Cu4Br3Cl [P-43m] was studied in r2SCAN (remark: doubtful: it includes the strain energy of another functional's geometry), where its mixing energy relative to CuBr and CuCl in the F4̄3m structure equals 2.464 meV/atom.